{"compound": "monoclinic Cl3 H3 S3 Ti1 Zr2", "space_group": "Cm", "method": "r2SCAN+D3(BJ)", "average Cl-site bond length (6 nearest neighbors) [Å]": 2.626}